| Compound | Functional | Highest zone-centre vibration of the computed cell [cm⁻¹] |
|---|---|---|
| cubic lead fluoride | hybrid DFT (HSE06) | 328.6 |